First-principles data

Q: What does r2SCAN give for Ag4P2S7 in C2/c?
A: The phonon free energy at 50 K is 38 meV/atom, the phonon free energy at 100 K is 32 meV/atom, the phonon free energy at 200 K is 11 meV/atom, the phonon free energy at 298 K is -21 meV/atom, the phonon free energy at 600 K is -158 meV/atom and the phonon free energy at 1000 K is -398 meV/atom.

Q: What does r2SCAN give for filled skutterudite SrFe4Sb12?
A: The phonon free energy at 50 K is 26 meV/atom, the phonon free energy at 100 K is 22 meV/atom, the phonon free energy at 200 K is 0.0 meV/atom, the phonon free energy at 298 K is -33 meV/atom, the phonon free energy at 600 K is -177 meV/atom and the phonon free energy at 1000 K is -429 meV/atom.

Task: estimate the r2SCAN result for ZnMnSeS in R3m.
Answer: phonon free energy at 50 K 32 meV/atom, phonon free energy at 100 K 28 meV/atom, phonon free energy at 200 K 9 meV/atom, phonon free energy at 298 K -21 meV/atom, phonon free energy at 600 K -156 meV/atom and phonon free energy at 1000 K -393 meV/atom

Task: estimate the r2SCAN+rVV10 result for ordered CdSnAs1.5P0.5 in C2.
Answer: phonon free energy at 50 K 28 meV/atom, phonon free energy at 100 K 22 meV/atom, phonon free energy at 200 K -1 meV/atom, phonon free energy at 298 K -35 meV/atom, phonon free energy at 600 K -182 meV/atom and phonon free energy at 1000 K -437 meV/atom

Q: What does r2SCAN+U give for layered perovskite K2NiF4?
A: The phonon free energy at 50 K is 40 meV/atom, the phonon free energy at 100 K is 38 meV/atom, the phonon free energy at 200 K is 23 meV/atom, the phonon free energy at 298 K is -2 meV/atom, the phonon free energy at 600 K is -119 meV/atom and the phonon free energy at 1000 K is -333 meV/atom.

Task: estimate the r2SCAN result for Li2Mg2Si4O11 in P-1.
Answer: phonon free energy at 50 K 91 meV/atom, phonon free energy at 100 K 91 meV/atom, phonon free energy at 200 K 84 meV/atom, phonon free energy at 298 K 73 meV/atom, phonon free energy at 600 K 4 meV/atom and phonon free energy at 1000 K -137 meV/atom

Task: estimate the r2SCAN+rVV10 result for RbSeH in P2_1/m.
Answer: phonon free energy at 50 K 69 meV/atom, phonon free energy at 100 K 61 meV/atom, phonon free energy at 200 K 34 meV/atom, phonon free energy at 298 K -2 meV/atom, phonon free energy at 600 K -153 meV/atom and phonon free energy at 1000 K -407 meV/atom

Q: What does r2SCAN give for CdSnF6 in R-3?
A: The phonon free energy at 50 K is 49 meV/atom, the phonon free energy at 100 K is 45 meV/atom, the phonon free energy at 200 K is 30 meV/atom, the phonon free energy at 298 K is 5 meV/atom, the phonon free energy at 600 K is -108 meV/atom and the phonon free energy at 1000 K is -317 meV/atom.